First-principles data

1. strontium gallium sulfide (SrGa2S4) (space group I422), calculated at 300 K: r²SCAN phonon thermal conductivity along the a axis 1.9 W m-1 K-1, LTC along the b-axis 1.9 W m-1 K-1, κL along c 7.1 W m-1 K-1
2. C22H34Co2N2O20 (space group P-1): r2SCAN+rVV10 θCW -0.24 K
3. intermetallic TiVCrFe (space group P4mm): r²SCAN magnetic moment 0.3 Bohr magnetons per atom
4. elpasolite GaNaRb2F6: r²SCAN phonon free energy Fph(50 K) 42 meV atom⁻¹, phonon free energy Fph(100 K) 39 meV atom⁻¹, phonon free energy Fph(200 K) 24 meV atom⁻¹, phonon free energy Fph(298 K) -1 meV atom⁻¹, phonon free energy Fph(600 K) -119 meV atom⁻¹, phonon free energy Fph(1000 K) -333 meV atom⁻¹
5. intermetallic LuFe2 (space group P63/mmc): r²SCAN calculated band gap Eg 0.0 eV
6. radium niobium oxide (RaNb5O8) (space group P4/m): r²SCAN imaginary part of the interband dielectric function at 3 eV 6.6, imaginary part of the interband dielectric function at 5 eV 8.6
7. Be2GeCl6 (space group C2/c): r²SCAN hole mass 10° off the bc-plane normal 1.0 m_e, mh* (∥ b) 2.9 m_e, m* of holes at 10° from the c-axis 5.8 m_e
8. BaSnSi2O6 (space group Cmcm), holes: r2SCAN + SOC (remark: The holes are so heavy that they may hop rather than move in bands, which the calculation assumes) absolute Seebeck coefficient S(T = 600 K) at doping level N = 1e+18 cm⁻³ 813 μV K⁻¹, absolute Seebeck coefficient S(T = 600 K) at doping level N = 1e+19 cm⁻³ 614 μV K⁻¹, absolute Seebeck coefficient S(T = 600 K) at doping level N = 1e+20 cm⁻³ 416 μV K⁻¹, absolute Seebeck coefficient S(T = 600 K) at doping level N = 1e+21 cm⁻³ 215 μV K⁻¹
9. intermetallic NbNiGa (space group F-43m): r²SCAN highest polar LO phonon frequency 304 cm^-1
10. Al3CuP2Se2 (space group P-4m2): PBEsol frequency of the lowest Γ-point optical mode (negative values denote imaginary frequencies) 60.06 cm^-1
11. intermetallic Hf2AgGa3 (space group Cm): r²SCAN Re(ε) at 633 nm 5.1, imaginary permittivity ε″ at 633 nm 20
12. luzonite-type In0.25Ga0.75N: r2SCAN + SOC undoped thermopower S at 900 K with relaxation time inversely proportional to the DOS -701 μV K⁻¹
13. MgSbO2F (space group P21/m), under uniaxial strain of -2% in the [001] direction: rVV10 atomic volume 14 A^3/atom
14. CsNb4Br11 (space group Pmma): r2SCAN+rVV10 conduction-band density-of-states effective mass 2.8 m_e, effective density of states in the conduction band at 300 K 1.2e+20 cm⁻³, energy separation between the two lowest conduction bands 0.00 eV, hole mass 2.9 m_e, m*_DOS,h 5.5 m_e, effective density of states in the valence band at 300 K 3.2e+20 cm⁻³
15. barium strontium zinc arsenide (BaSrZnAs2) (space group Cmc21): r2SCAN+rVV10 calculated change in the smallest direct energy gap per unit volumetric strain -2.48 eV, B 43.8 GPa
16. intermetallic HfPt6Zn5 (space group Cmmm): r²SCAN per-atom electron population of the occupied Hf(5d) states 3.1, normalized first moment of the occupied Hf 5d projected density of states about EF -4.02 eV, per-atom electron population of the occupied Pt(5d) states 9.2, normalized first moment of the occupied Pt 5d projected density of states about EF -3.79 eV, per-atom electron population of the occupied Zn(3d) states 10, normalized first moment of the occupied Zn 3d projected density of states about EF -7.65 eV
17. GeTe (space group Cmc21), at the lattice parameters of SiTe: SCAN calculated band gap Eg 0.0 eV; vs expt.: unstrained GeTe (R3m): optical gap = 0.8 eV (crystalline, approximate absorption edge, probably Burstein-shifted above the true gap)
18. intermetallic ScPd6Au (space group P4/mmm): r²SCAN R at λ = 450 nm 62 %, R at λ = 550 nm 57 %, R at λ = 633 nm 49 %, R at λ = 650 nm 49 %
19. Sc2Ir5GaSi2 (space group P4/mbm): r²SCAN unscreened free-electron (Drude) plasma energy 4.07 eV, lowest unscreened intraband plasma energy over electric-field directions 1.88 eV, position of the lowest plasmon resonance 20.11 eV, solar absorptance at zero transmittance 44 %, luminous transmittance T_lum for a 10 nm thin film 27 %, spectral extent of optical hyperbolicity 0.07 eV
20. intermetallic In7Sn2 (space group P-31m): r²SCAN Re(ε) at 633 nm -42, imaginary permittivity ε″ at 633 nm 19
21. lithium platinum fluoride (Li2PtF6) (space group P42/mnm), calculated at 300 K: r²SCAN phonon frequency below which 50% of the heat is carried 56 cm^-1, phonon frequency below which 90% of the heat is carried 195 cm^-1
22. Rh2BaGe4S6 (space group Pbca), V_S center, Wyck. 8c, x/a = 0.0, y/b = 0.55, z/c = 0.0: r2SCAN with HSE06 band edges N_unpaired (q = +2) 0.00, N_unpaired (q = +1) 1, N_unpaired (q = 0) 0.00, N_unpaired (q = -2) 0.00
23. Ba3MoO6 (space group C2/m): r2SCAN shifted to the HSE06 gap long-wavelength refractive index 2.12, ε∞ 4.50, n(589 nm) 2.20, long-wavelength birefringence 0.035, Δn(589 nm) 0.045, νd 18
24. FeCoB metallic glass (atomic ratio Fe:Co:B = 43:36:21): r²SCAN (remark: a learned potential made the glass) specific mass 7.75 g/cc